Calculated properties

Compound	Symmetry	Method	Real part of the relative permittivity at 633 nm	Imaginary dielectric function ε2(633 nm)
Ba2PtZn3Sn4	P-4m2	r²SCAN	0.76	21
Zr2Pd3	Cmcm, orthorhombic	r²SCAN	2.5	10
YCo2Ga5	Immm	r²SCAN	2.7	17
Y2MgC	P6_3/mmc, hexagonal	r²SCAN	0.52	12
ScHf3Cu2	P4mm	r²SCAN	1.9	19
HfTi2Se	Cmcm, orthorhombic	r²SCAN	2.3	22
Au2InGa	C2/m, monoclinic	r²SCAN	-33	23
Sc2Ir5Sb	Pbam, orthorhombic	r²SCAN	18	32
Au8ZnSn2	C2/m	r²SCAN	-20	15
TaAlGe	F222, orthorhombic	r²SCAN	7.7	22
La2SnBi6	C2/m, monoclinic	r2SCAN+rVV10	-7.9	26
Y5SiTe5	C2/m, monoclinic	r2SCAN+rVV10	7.4	5.4
ScHf2Cu4Ge4	Immm, orthorhombic	r²SCAN	11	20
AuGaSi	C2/m, monoclinic	r²SCAN	-3.0	30
Sc4Pt3Ga	R-3m	r²SCAN	-3.8	7.7
Ca4Mg3Ag	P4/mmm, tetragonal	r²SCAN	-6.3	7.1